Simulation summary

NiZrAs₂ (P4/nmm, tetragonal)
functional: r2SCAN meta-GGA
convex hull distance ΔE_hull: 27 meV/atom
E_coh: 4.82 eV/atom
DOS at the Fermi level: 0.32 per eV per atom
Sommerfeld parameter γ from the bare DOS at EF: 3.00 mJ/(mol K²)
density: 7.65 g/cm3

Ti3HfCu2 (P4/mmm)
functional: PBEsol+DMFT
coefficient of the T-linear term in the electronic heat capacity: 35.196 mJ/(mol K²)

VZr₃Se₈ (R3̄m, rhombohedral)
functional: PBEsol+DMFT
coefficient of the T-linear term in the electronic heat capacity: 37.73 mJ/(mol K²)

amorphous In-Mg-Zn-Ga-O (cation ratio In:Mg:Zn:Ga = 34:30:25:11)
functional: r2SCAN+rVV10
remark: a learned potential made the glass
S_vib(300 K): 2.50 k_B per atom
zero-point energy: 63.5 meV/atom

CuGe₂As₃ (Cc, monoclinic)
functional: a learned potential, harmonic, on a structure that the potential relaxed and DFT didn't
ω_upper/ω_lower of the lowest phonon gap (MLIP, 1 if none): 1
zero-point vibrational energy (ZPVE) from a machine-learning interatomic potential: 33.7 meV/atom
vibrational contribution to the entropy at T = 298 K (ML potential): 196.2 J/(mol K)

ZnPtPdLa (R3m, rhombohedral)
functional: r2SCAN meta-GGA
convex hull distance ΔE_hull: 30 meV/atom
E_coh: 4.70 eV/atom
DOS at the Fermi level: 0.36 per eV per atom
Sommerfeld parameter γ from the bare DOS at EF: 3.44 mJ/(mol K²)
density: 10.21 g/cm3
formation energy E_f calculated with spin–orbit coupling (SOC): -0.884 eV/atom

Zn₄IrMg (P6/mmm, hexagonal)
functional: r2SCAN meta-GGA
convex hull distance ΔE_hull: 66 meV/atom
E_coh: 2.70 eV/atom
DOS at the Fermi level: 0.22 per eV per atom
Sommerfeld parameter γ from the bare DOS at EF: 3.12 mJ/(mol K²)
density: 9.16 g/cm3
formation energy E_f calculated with spin–orbit coupling (SOC): -0.237 eV/atom

Zr₄C₃ (C2/m, monoclinic)
functional: r2SCAN meta-GGA
convex hull distance ΔE_hull: 116 meV/atom
E_coh: 7.33 eV/atom
DOS at the Fermi level: 0.32 per eV per atom
Sommerfeld parameter γ from the bare DOS at EF: 5.18 mJ/(mol K²)
density: 6.38 g/cm3